Simulation summary

formula & space group & case & theory & remark & result \\
\hline
Na2TlYBr6 & R3 & - & r2SCAN+rVV10 & - & principal component of the electric field gradient at the thallium site 5.34 ×10²¹ V/m²; EFG asymmetry parameter η at the Tl site 0.00; principal component of the electric field gradient at the yttrium site -0.35 ×10²¹ V/m²; EFG asymmetry parameter η at the Y site 0.00 \\
BaPd2SnP & P4/nmm & - & DFT (r2SCAN) & - & real part ε1 of the complex permittivity for 633 nm light -7.5; imaginary part of the dielectric function at 633 nm 11 \\
ordered Hf0.5Ti0.5Ta7 & Cmmm & - & DFT (r2SCAN) & - & unscreened Drude plasma frequency ħω_p 6.11 eV; minimum unscreened ħω_p over polarizations 5.29 eV; lowest plasmon energy ħω_pl 21.25 eV; plasmonic quality factor −ε1/ε2 at 633 nm 0.93; solar energy absorption of an opaque layer 31 %; fraction of daylight transmitted by a 10-nm-thick film 48 % \\
CeTh5N6 & C2/m & - & DFT (r2SCAN) & - & D(EF) with spin-orbit interaction 0.49 per eV per atom \\
Ca4InGa2 & R-3m & - & DFT (r2SCAN) & - & Ca 3d partial density of states at the Fermi level per eV per Ca atom 0.24; In 5s partial density of states at the Fermi level per eV per In atom 0.11; In 5p partial density of states at the Fermi level per eV per In atom 0.14; Ga 4s partial density of states at the Fermi level per eV per Ga atom 0.008; Ga 4p partial density of states at the Fermi level per eV per Ga atom 0.74 \\
In4Al3As2Bi5 & R3m & on the lattice of In4Al3As2Sb5 & DFT (PBEsol) & without LO-TO splitting & maximum zone-center phonon frequency (no LO-TO splitting) 354 cm⁻¹ \\
Cu3Mn4O12 & Im-3 & - & hybrid DFT (HSE06) & - & max. abs. magnetic moment per Mn atom (within atomic spheres) 2.58 μB; max. abs. magnetic moment per Cu atom (within atomic spheres) 0.71 μB \\
ordered Au3In1.5Al0.5 & P2_1/m & - & DFT (r2SCAN) & - & principal component of the electric field gradient at the aluminum site -1.11 ×10²¹ V/m²; EFG asymmetry parameter η at the Al site 0.52; abs(CQ) for Al 3.94 MHz; highest-frequency Al NQR line 1.13 MHz \\
CsGaCr2O8 & C2/m & - & DFT (r2SCAN) & - & ΔE(VB1–VB2) 0.20 eV \\
Be2SiS2Cl4 & Ibam & - & DFT (r2SCAN) & - & mass per unit volume 1.87 g cm⁻³; signed distance to the hull of all other phases (positive above) 13 meV atom⁻¹; energy of cohesion 3.94 eV/atom \\
ordered PuBr0.5Cl2.5 & Pm & - & r2SCAN+U & - & formation energy per atom -2.38 eV/atom \\
ScInS2 & P6_3/mmc & - & HSE03 & - & volume 22.6 Å3/atom \\